First-principles data

At the r2SCAN level, Mo3Ag (#223) shows a volume of the unit cell of 126.2 Å³ and a number of atoms in the cell of 8.